Calculated properties

| Crystal | Symmetry | System | Functional | Remark | Computed bandgap [eV] | measured |
|---|---|---|---|---|---|---|
| Ce3NbO4S3 | Pbam | - | HSE06 | - | 2.76 | - |
| AgHTe | P21/m | - | r2SCAN50+SOC | doubtful: it relaxed to a cell whose proportions differ from the given one's by over 8% | 3.56 | - |
| PmZnSbO | P4/nmm | - | HSE06 | 4f levels left out | 0.88 | - |
| HgH2S | C2/m | - | HSE06 | - | 1.58 | - |
| ZrTi5Ga2C2 (zirconium titanium gallium carbide) | Amm2 | - | HISS | - | 0.00 | - |
| MnPtCu2 | P4/mmm | - | PBEsol+DMFT | - | 0.00 | - |
| SiAsS | P-1 | - | GW (G₀W₀@r2SCAN) | - | 2.32 | - |
| PdPtBr6 (palladium platinum bromide) | R-3 | - | HSE06 | doubtful: a missing or small moment may come from starting with too little spin, or none | 0.00 | - |
| zinc-blende InSb | F-43m | +3% biaxial strain in the (111) plane | PBEsol | - | 0.00 | unstrained InSb (sphalerite, F-43m): band gap 0.17 eV (300 K, direct) |
| Ba2Ag2ZnO2Se2 | Cmce | - | HSE06 | - | 2.02 | - |
| CO2 | C2 | - | PBEsol | - | 7.55 | - |
| Rb4BeH6 (rubidium beryllium hydride) | Cm | - | HSE06 | - | 4.20 | - |